Computed values

formula, symmetry, functional, result
CuPtAl2, #65, HSEsol, volume of the unit cell (Z = 2) 108.3 Å³
Zn2STe, C2, r²SCAN, unit cell volume 190.7 Å³; number of formula units Z 2; volume per atom 23.84 Å³
ScSiO, R-3m, DFT-LDA, "unit-cell volume (hexagonal axes, Z = 6) 251.3 Å³; volume per atom 13.96 Å³"
RuB2-type osmium diboride, -, MACE-MPA-0 (machine-learned potential), cell volume V (6 atoms) 53.85 Å³